Simulation summary

With r²SCAN+rVV10 with HSE06 band edges, we obtain for F replacing S (F_S) in orthorhombic Bi₂S₃ (site 4c at 0.21 0.25 0.31, in the growth that favours it most) (remark: further charges may be stable) a formation energy at the VBM for charge state +1 of -0.99 eV and a formation energy at the VBM for charge state -1 of 2.81 eV.
Calculations on a Ga-on-Bi antisite (Ga_Bi) in BiGaTeO₆ (P312) (in the growth that favours it most) with r²SCAN with HSE06 band edges yield a formation energy at the VBM for charge state 0 of 2.61 eV and a formation energy at the VBM for charge state -1 of 5.35 eV.